Calculations on La2AgAl3 (P63/mmc) with r²SCAN yield a plasma frequency of 3.39 eV, a root-mean-square Fermi velocity of 4.41 ×10⁵ m/s, a ρλ of 20.6 ×10⁻¹⁶ Ω m², a minimum plasma frequency of 3.17 eV, a largest principal value of ω_p of 3.78 eV and a ρ × λ (best axis) of 16.2 ×10⁻¹⁶ Ω m².

Calculations on Ir2Cu3Zn4 (C2/m) with r²SCAN yield a plasma frequency of 5.17 eV, a root-mean-square Fermi velocity of 6.35 ×10⁵ m/s, a ρλ of 13.0 ×10⁻¹⁶ Ω m², a minimum plasma frequency of 3.49 eV, a largest principal value of ω_p of 6.11 eV and a ρ × λ (best axis) of 9.93 ×10⁻¹⁶ Ω m².

With r²SCAN, we obtain for TiRhIn (P4/mmm) a plasma frequency of 2.01 eV, a root-mean-square Fermi velocity of 2.99 ×10⁵ m/s, a ρλ of 39.4 ×10⁻¹⁶ Ω m², a minimum plasma frequency of 1.78 eV, a largest principal value of ω_p of 2.41 eV and a ρ × λ (best axis) of 29.5 ×10⁻¹⁶ Ω m².

With r²SCAN, we obtain for YPd5Sn2 (Immm) a plasma frequency of 4.15 eV, a root-mean-square Fermi velocity of 5.59 ×10⁵ m/s, a ρλ of 17.6 ×10⁻¹⁶ Ω m², a minimum plasma frequency of 2.91 eV, a largest principal value of ω_p of 5.09 eV and a ρ × λ (best axis) of 11.5 ×10⁻¹⁶ Ω m².

With r²SCAN, we obtain for BaGaTeO6 (P-31c) a plasma frequency of 0.77 eV, a root-mean-square Fermi velocity of 0.70 ×10⁵ m/s, a ρλ of 65.1 ×10⁻¹⁶ Ω m², a minimum plasma frequency of 0.75 eV, a largest principal value of ω_p of 0.82 eV and a ρ × λ (best axis) of 58.5 ×10⁻¹⁶ Ω m².

With r²SCAN, we obtain for Sc3Pd5In (P63/mcm) a plasma frequency of 3.48 eV, a root-mean-square Fermi velocity of 4.08 ×10⁵ m/s, a ρλ of 18.5 ×10⁻¹⁶ Ω m², a minimum plasma frequency of 3.42 eV, a largest principal value of ω_p of 3.59 eV and a ρ × λ (best axis) of 17.5 ×10⁻¹⁶ Ω m².

Calculations on Sc2WMoC3 (Cm) with r²SCAN yield a plasma frequency of 3.45 eV, a root-mean-square Fermi velocity of 4.69 ×10⁵ m/s, a ρλ of 20.6 ×10⁻¹⁶ Ω m², a minimum plasma frequency of 2.45 eV, a largest principal value of ω_p of 4.18 eV and a ρ × λ (best axis) of 14.6 ×10⁻¹⁶ Ω m².

Calculations on Ta2V3Cr (R-3m) with r²SCAN yield a plasma frequency of 3.25 eV, a root-mean-square Fermi velocity of 3.93 ×10⁵ m/s, a ρλ of 20.7 ×10⁻¹⁶ Ω m², a minimum plasma frequency of 3.15 eV, a largest principal value of ω_p of 3.45 eV and a ρ × λ (best axis) of 18.5 ×10⁻¹⁶ Ω m².

With r²SCAN, we obtain for FeNi8B2 (C2/m) a plasma frequency of 2.41 eV, a root-mean-square Fermi velocity of 1.75 ×10⁵ m/s, a ρλ of 17.1 ×10⁻¹⁶ Ω m², a minimum plasma frequency of 2.28 eV, a largest principal value of ω_p of 2.62 eV and a ρ × λ (best axis) of 14.8 ×10⁻¹⁶ Ω m².

Calculations on BaZn2Al6 (P4/mmm) with r²SCAN yield a plasma frequency of 6.97 eV, a root-mean-square Fermi velocity of 10.8 ×10⁵ m/s, a ρλ of 12.0 ×10⁻¹⁶ Ω m², a minimum plasma frequency of 3.74 eV, a largest principal value of ω_p of 8.12 eV and a ρ × λ (best axis) of 9.27 ×10⁻¹⁶ Ω m².

With r²SCAN, we obtain for LaAu4Ge2 (P42/mnm) a plasma frequency of 3.79 eV, a root-mean-square Fermi velocity of 5.46 ×10⁵ m/s, a ρλ of 20.0 ×10⁻¹⁶ Ω m², a minimum plasma frequency of 3.58 eV, a largest principal value of ω_p of 4.19 eV and a ρ × λ (best axis) of 16.3 ×10⁻¹⁶ Ω m².

Calculations on Pd5ZnSb (P4/mmm) with r²SCAN yield a plasma frequency of 5.10 eV, a root-mean-square Fermi velocity of 7.48 ×10⁵ m/s, a ρλ of 15.0 ×10⁻¹⁶ Ω m², a minimum plasma frequency of 4.66 eV, a largest principal value of ω_p of 5.89 eV and a ρ × λ (best axis) of 11.7 ×10⁻¹⁶ Ω m².

With r²SCAN, we obtain for Sc2Au8Ga (Immm) a plasma frequency of 4.55 eV, a root-mean-square Fermi velocity of 7.44 ×10⁵ m/s, a ρλ of 18.7 ×10⁻¹⁶ Ω m², a minimum plasma frequency of 3.06 eV, a largest principal value of ω_p of 5.34 eV and a ρ × λ (best axis) of 13.7 ×10⁻¹⁶ Ω m².

With r²SCAN, we obtain for La2Ni2Al (P4/mbm) a plasma frequency of 3.55 eV, a root-mean-square Fermi velocity of 3.77 ×10⁵ m/s, a ρλ of 15.8 ×10⁻¹⁶ Ω m², a minimum plasma frequency of 3.24 eV, a largest principal value of ω_p of 4.11 eV and a ρ × λ (best axis) of 12.3 ×10⁻¹⁶ Ω m².

Calculations on Sc6NiAl2 (P-62m) with r²SCAN yield a plasma frequency of 2.84 eV, a root-mean-square Fermi velocity of 2.92 ×10⁵ m/s, a ρλ of 20.5 ×10⁻¹⁶ Ω m², a minimum plasma frequency of 1.60 eV, a largest principal value of ω_p of 4.38 eV and a ρ × λ (best axis) of 9.44 ×10⁻¹⁶ Ω m².

Calculations on Zr2Rh3In2 (R-3m) with r²SCAN yield a plasma frequency of 3.47 eV, a root-mean-square Fermi velocity of 5.56 ×10⁵ m/s, a ρλ of 23.3 ×10⁻¹⁶ Ω m², a minimum plasma frequency of 3.19 eV, a largest principal value of ω_p of 3.99 eV and a ρ × λ (best axis) of 17.8 ×10⁻¹⁶ Ω m².

Calculations on Zr3Pd2PtAl3 (P-62m) with r²SCAN yield a plasma frequency of 2.91 eV, a root-mean-square Fermi velocity of 4.55 ×10⁵ m/s, a ρλ of 27.1 ×10⁻¹⁶ Ω m², a minimum plasma frequency of 0.97 eV, a largest principal value of ω_p of 4.85 eV and a ρ × λ (best axis) of 9.88 ×10⁻¹⁶ Ω m².

Calculations on PdSnP (P21/c) with r²SCAN yield a plasma frequency of 2.06 eV, a root-mean-square Fermi velocity of 4.69 ×10⁵ m/s, a ρλ of 59.6 ×10⁻¹⁶ Ω m², a minimum plasma frequency of 1.41 eV, a largest principal value of ω_p of 2.84 eV and a ρ × λ (best axis) of 32.8 ×10⁻¹⁶ Ω m².

Calculations on Co2NiPtN (P4/mmm) with r²SCAN yield a plasma frequency of 3.29 eV, a root-mean-square Fermi velocity of 2.34 ×10⁵ m/s, a ρλ of 13.1 ×10⁻¹⁶ Ω m², a minimum plasma frequency of 3.23 eV, a largest principal value of ω_p of 3.33 eV and a ρ × λ (best axis) of 12.5 ×10⁻¹⁶ Ω m².

With r²SCAN, we obtain for ZrTa2 (Fd-3m) a plasma frequency of 4.26 eV, a root-mean-square Fermi velocity of 2.73 ×10⁵ m/s, a ρλ of 8.18 ×10⁻¹⁶ Ω m² and a degree of spin polarization of the current of -12 %.

Calculations on Hf4ZnGa10Al (P4mm) with r²SCAN yield a plasma frequency of 4.52 eV, a root-mean-square Fermi velocity of 7.75 ×10⁵ m/s, a ρλ of 20.0 ×10⁻¹⁶ Ω m², a minimum plasma frequency of 3.17 eV, a largest principal value of ω_p of 5.07 eV and a ρ × λ (best axis) of 15.9 ×10⁻¹⁶ Ω m².

With r2SCAN+rVV10, we obtain for RbBeTiTe3 (P21/m) a plasma frequency of 0.34 eV, a root-mean-square Fermi velocity of 1.20 ×10⁵ m/s, a ρλ of 603 ×10⁻¹⁶ Ω m², a minimum plasma frequency of 0.10 eV, a largest principal value of ω_p of 0.54 eV and a ρ × λ (best axis) of 285 ×10⁻¹⁶ Ω m².

Calculations on YMgCo (Cmcm) with r²SCAN yield a plasma frequency of 3.05 eV, a root-mean-square Fermi velocity of 4.36 ×10⁵ m/s, a ρλ of 25.0 ×10⁻¹⁶ Ω m², a minimum plasma frequency of 2.46 eV, a largest principal value of ω_p of 3.55 eV and a ρ × λ (best axis) of 19.2 ×10⁻¹⁶ Ω m².

Calculations on La3PS2 (Immm) with r2SCAN+rVV10 yield a plasma frequency of 4.75 eV, a root-mean-square Fermi velocity of 7.33 ×10⁵ m/s, a ρλ of 16.4 ×10⁻¹⁶ Ω m², a minimum plasma frequency of 4.49 eV, a largest principal value of ω_p of 5.07 eV and a ρ × λ (best axis) of 14.8 ×10⁻¹⁶ Ω m².